Computed values

| formula | space group | theory | result |
|---|---|---|---|
| SnNbS3Se | P3m1 | PBE+D3(BJ) | volume of the conventional unit cell 125.7 Å³; number of formula units Z 1 |
| NiSnV2O8 | C2/m | PET-OMat-S (machine-learned potential) | unit cell volume 314.4 Å³; number of atoms in the cell 24 |
| Mo5Ge3 | P63/mcm | MACE-MPA-0 (a learned potential that was trained on PBE), at its own relaxed structure and not DFT's | conventional cell volume (16 atoms) 241.9 Å³; volume per atom 15.12 Å³ |
| NiAu5 | P4/mmm | SOGGA | conventional cell volume 93.78 Å³; number of formula units Z 1; volume per atom 15.63 Å³ |
| AlPt2PdZr3Mg2 | Amm2 | r²SCAN | cell volume (Z = 2) 333.5 Å³; volume per atom 18.53 Å³ |
| Ba3ZnN2O | P4/mmm | r2SCAN+SOC | unit cell volume (7 atoms) 154.6 Å³ |
| bromine | Immm | r2SCAN+D3(BJ) | volume of the unit cell 59.27 Å³; number of atoms in the cell 2 |
| Cu2Sr2Ba | P4/mbm | r²SCAN | unit cell volume (Z = 2) 331.0 Å³; volume per atom 33.10 Å³ |